crystal & symmetry & system & method & remark & result \\
\hline
Al3Ni4Mn & No. 166 & - & r2SCAN & - & d ln M/d ln V 0.55; bulk modulus −V(∂P/∂V) 169 GPa \\
Ir3Li & No. 44 & - & r2SCAN & - & compression modulus 267 GPa \\
Zn2Y3Ca & No. 123 & - & r2SCAN & - & Ca atomic magnetic moment μ(Ca) 0.11 μB \\
TaUCsS6 & No. 149 & - & r2SCAN+rVV10 & - & zz component of the Ta electric-field-gradient tensor in its principal axis system -10.5 ×10²¹ V/m²; quadrupole asymmetry parameter for tantalum 0.00; abs(C_Q) for Ta 805 MHz; highest-frequency Ta NQR line 173 MHz; zz component of the S electric-field-gradient tensor in its principal axis system 2.60 ×10²¹ V/m²; quadrupole asymmetry parameter for sulfur 0.53 \\
Sc5NSe4 & No. 87 & - & r2SCAN & - & elastic stiffness C16 2.3 GPa \\
(11-20)-oriented CuEr3SiS7 surface & No. 173 & outermost layer Er, subsurface ErS, from the bulk band edges & HSE06 & 4f levels left out & E_vac − E_VBM 5.07 eV \\
nickel stannate (NiSnO3) & No. 161 & - & r2SCAN+U & - & energy above hull (E_hull) 22 meV/atom; crystallographic density D_x 6.79 g/cc; ΔE_f with SOC -1.647 eV atom⁻¹ \\
Li2Mg2SbP & P4mm & - & PET-OMat-S (machine-learned potential) & without LO-TO splitting & highest optical phonon frequency at Γ 363 1/cm \\
ScPt2Pb & Fm-3m & on the lattice of ScCo2Pb & r2SCAN & - & lowest zone-center optical phonon frequency (negative if imaginary) 94.71 1/cm \\
Sc8Rh2Al & Imm2 & - & r2SCAN & - & zz component of the Rh electric-field-gradient tensor in its principal axis system 7.79 ×10²¹ V/m²; quadrupole asymmetry parameter for rhodium 0.80; zz component of the Al electric-field-gradient tensor in its principal axis system -1.16 ×10²¹ V/m²; quadrupole asymmetry parameter for aluminum 0.61; abs(C_Q) for Al 4.11 MHz; highest-frequency Al NQR line 1.16 MHz \\
AuCa3Sb & No. 11 & - & r2SCAN+rVV10 & - & μ_0M_s 0.026 T; spin polarization at E_F 29 % \\
CrB-type NbB & Cmcm & Cl substituting for B, 1 in 14 & PBEsol & - & mean density of states in a window of roughly ±0.4 eV centred on E_F 0.354 states/eV per atom \\